DFT results

When a vacant Se site (Va_{Se}) in zinc tin selenide Zn2SnSe4 (I-4) is calculated with DD-RSH-CAM, the (2+/+) charge transition level above the VBM is 0.57 eV, the (2+/+) charge transition level below the CBM is 1.57 eV, the (+/0) charge transition level above the VBM is 0.66 eV and the donor ionization energy (+/0) is 1.49 eV. When Ti2PtAl3 (Cmmm) (+4.5% shear strain between [100] and [010]) is calculated with LDA (VWN), the DOS near E_F (about ±0.2 eV) is 0.699 states/eV per atom. When a (112)-oriented surface of Mn-Fe compound Mn2Fe3 (C2/c) is calculated with DFT-r2SCAN, the vacuum work function is 4.17 eV. We ran DFT-r2SCAN on Na2GeO3 (Cmc21) and found that its upper bound on the polarization switching barrier is 79.1 meV/atom, its upper bound on the polar well depth is 79.1 meV/atom and its excess energy of the non-polar reference phase over the polar crystal is 79.1 meV/atom. When Ag2AlBiO4 (P2/m) is calculated with DFT-HSE06, the volume is 14.3 Å³/atom. When the calcium chromium niobium oxide Ca2CrNbO6 (P21/c) is calculated with r2SCAN+U, the stiffness matrix element C46 is -0.8 GPa. We ran r2SCAN+rVV10 on CdF2(111) [Fm-3m] with a LaBi(100) [Fm-3m] overlayer and found that its minimum distance across the interface d_min is 2.36 Å and its interface dipole is -0.898 eV. When GdCuO3 (R-3c) is calculated with DFT-r2SCAN, the Cu–O nearest-neighbor distance is 1.94 Å and the Gd–O nearest-neighbor distance is 2.28 Å. We ran DFT-r2SCAN on the lutetium osmium boride LuOsB2 (Pnma) and found that its D(E_F) with spin-orbit interaction is 0.28 per eV per atom and its cohesion energy calculated with SO coupling is 6.78 eV atom⁻¹. We ran DFT-r2SCAN on the Ir-Cr-Ga compound Ir2CrGa (P4/mmm) and found that its orbital-resolved DOS at E_F for Ir 5d (eV⁻¹ per Ir atom) is 0.30, its orbital-resolved DOS at E_F for Cr 3d (eV⁻¹ per Cr atom) is 0.47, its orbital-resolved DOS at E_F for Ga 4s (eV⁻¹ per Ga atom) is 0.015 and its orbital-resolved DOS at E_F for Ga 4p (eV⁻¹ per Ga atom) is 0.090. We ran r2SCAN+rVV10 on In3Se2S2 (C2/m) and found that its electronic density of states at the Fermi level N(E_F) is 0.17 per eV per atom. We ran DFT-r2SCAN on the cesium beryllium sulfide Cs2Be3S4 (Ibam) and found that its formation energy is -1.29 eV atom⁻¹.